Computed values

| formula | space group | theory | result |
|---|---|---|---|
| La15Pt44B16 | I4/mmm | r²SCAN | cell volume V (Z = 2) 2511 Å³ |
| monoclinic KNa₈V₃O₃S₉ | P2₁ | GGA-PBEsol | cell volume V (48 atoms) 1033 Å³; volume per atom 21.52 Å³ |
| Cr3Si-type Nb₃Al | - | SG4 | cell volume V (Z = 2) 136.1 Å³ |
| BaAlSiH | P3m1 | HSE | cell volume V 83.88 Å³; number of atoms in the cell 4 |
| MgNpRuO6 | P-1 | r²SCAN | cell volume V 420.8 Å³; number of formula units Z 4; volume per atom 11.69 Å³ |
| tetragonal TaHfN | P4/nmm | GGA-PBE | cell volume V (6 atoms) 87.67 Å³ |
| hexagonal ScV₂N₂Br | P6̄m2 | PET-OMat-S (machine-learned potential) | cell volume V (Z = 1) 79.69 Å³ |
| monoclinic HgPu(PO₄)₂ | C2/m | r²SCAN+U | cell volume V (24 atoms) 376.8 Å³ |